DFT results

| Crystal | Space group | Functional | Resistivity times mean free path, ρλ (in the basal plane) [10⁻¹⁶ Ω m²] | Resistivity times mean free path, ρλ (along c) [10⁻¹⁶ Ω m²] |
|---|---|---|---|---|
| LiAg | P-6m2, #187 | DFT (PBEsol) | 8.539 | 10.82 |
| TaZrC2 | P-6m2, #187 | DFT (r2SCAN) | 11.88 | 10.18 |